Compound, Symmetry, Theory, Result
Ba2OsH6, "Fm-3m, no. 225", DFT (PBEsol), unit cell volume (36 atoms) 503.7 Å³
IrTe2 (iridium ditelluride), "P-1, no. 2", r2SCAN meta-GGA, unit cell volume (12 atoms) 302.0 Å³
Au4Ag2In3, C2/m, DFT (PBEsol), unit cell volume (Z = 2) 340.9 Å³
Li4MnVP3O12, "P1, no. 1", SOGGA, unit cell volume (Z = 2) 464.7 Å³
HfZrW4, "F-43m, no. 216", PET-OMat-S (machine-learned potential), unit cell volume 445.9 Å³; number of atoms in the cell 24
Sc2Mo7Ni, "P4/mmm, no. 123", r2SCAN meta-GGA, unit cell volume (Z = 1) 160.7 Å³
Pb2RuSnO6, "P4/mmm, no. 123", SevenNet-0 (machine-learned potential), unit cell volume 134.6 Å³; number of atoms in the cell 10
Ga4Te2SeS, "Cm, no. 8", rev-vdW-DF2, unit cell volume 432.8 Å³; number of atoms in the cell 16; volume per atom 27.05 Å³